formula  space group  functional  result
lead tin germanide (PbSn3Ge4)  Amm2  PBE  unit-cell volume (16 atoms) 490.6 Å³; volume per atom 30.66 Å³
AlInN2  Pmc21  r²SCAN  unit-cell volume (8 atoms) 102.2 Å³
vanadium titanium silicide (VTiSi2)  Cmmm  MS2  unit-cell volume (8 atoms) 109.8 Å³; volume per atom 13.73 Å³
BiSbTe3  C2  WC  unit-cell volume 639.6 Å³; number of formula units Z 4; volume per atom 31.98 Å³
titanium vanadium oxide (TiVO3)  C2/m  r²SCAN+U  unit-cell volume 218.0 Å³; number of formula units Z 4
fluorite-type NiSi2  -  TPSS  unit-cell volume 157.0 Å³; number of formula units Z 4
MgPtGe  F-43m  PBEsol  unit-cell volume (Z = 4) 219.1 Å³
calcium copper iodide (CaCuI)  P-3m1  r²SCAN+rVV10  unit-cell volume 173.0 Å³; number of atoms in the cell 6
ordered Ba0.5Ca0.5CO3  R-3  PBEsol  unit-cell volume (hexagonal axes, 30 atoms) 420.3 Å³; volume per atom 14.01 Å³
lithium zinc oxide (Li6ZnO4)  P4_2/nmc  PBEsol+U  unit-cell volume (Z = 2) 199.6 Å³
Mn3ZnTe4  P-43m  PET-OMat-S (machine-learned potential)  unit-cell volume (8 atoms) 253.2 Å³
NaFe2As2  I4/mmm  PBE  unit-cell volume (10 atoms) 180.2 Å³
ordered Si0.5Sn0.5  Fm-3m  GFN1-xTB (tight binding)  unit-cell volume 157.1 Å³; number of atoms in the cell 8
Ta9V3Nb2 intermetallic  P1  HSE06  unit-cell volume (Z = 1) 239.3 Å³
platinum nickel ruthenium silicide (PtNiRuSi6)  Imm2  PBEsol  unit-cell volume (Z = 2) 261.3 Å³
In3Al3N2As4  P3m1  HSE06  unit-cell volume 251.5 Å³; number of formula units Z 1; volume per atom 20.96 Å³
YAgGa  C2/m  PBEsol  unit-cell volume 244.5 Å³; number of formula units Z 4; volume per atom 20.37 Å³
Co2Rh4GaAl intermetallic  R-3m  r²SCAN  unit-cell volume (hexagonal axes) 313.2 Å³; number of formula units Z 3
SnSSe  Pmc2_1  MACE-MPA-0+D3(BJ) (machine-learned potential)  unit-cell volume (Z = 4) 286.7 Å³; volume per atom 23.89 Å³
indium gallium aluminum arsenide (InGa2Al3As6)  Pmm2  GFN1-xTB (tight binding)  unit-cell volume 276.0 Å³; number of formula units Z 1
MnCoZn2  P4/mmm  rVV10  unit-cell volume (4 atoms) 52.05 Å³
Ba3Pd2Cu intermetallic  Pnma  r²SCAN+rVV10  unit-cell volume 730.6 Å³; number of atoms in the cell 24
RuTa2O7F  Cmmm  r²SCAN  unit-cell volume 257.6 Å³; number of formula units Z 2
Te  C2  optB88-vdW  unit-cell volume (6 atoms) 208.1 Å³